According to HSE06 hybrid DFT, Nb3BiLa12O28 in #6 has a calculated band gap with spin-orbit coupling of 3.81 eV, a density of 6.45 g/cm³ and an energy above competing phases of 5 meV/atom.

According to r²SCAN+rVV10, a Fe (110) coating on aluminium diboride-type ScB2 (10−11) has a work of separation of 3.93 J/m², a work of adhesion (at most twice the metal's surface energy) of 3.93 J/m², a contact angle of 67 degrees and a spacing of 1.73 Å.

According to r2SCAN meta-GGA, CuNb2 in #194 has a density of 8.647 g/cm³, a mean distance to the nearest neighbour of 2.642 Å, a lattice constant a of 4.504 Å, a lattice constant c of 5.451 Å and a mean distance from the Nb site to its first shell of neighbours of 2.965 Å.

At the r2SCAN meta-GGA level, SnMgCaF6 in #149 shows a calculated least direct gap with spin-orbit coupling of 4.47 eV.